Computed values

compound; symmetry; case; theory; result
Co2MnGe(111); P4/mmm, tetragonal; slab: large; r²SCAN; adsorption energy of O by r2SCAN -0.291 eV
Ni2RhB(010); Cmcm, orthorhombic; -; r²SCAN; "adsorption energy of O by r2SCAN 0.12 eV; adsorption energy of C by r2SCAN 1.98 eV; adsorption energy of C less that of O by r2SCAN 1.858 eV"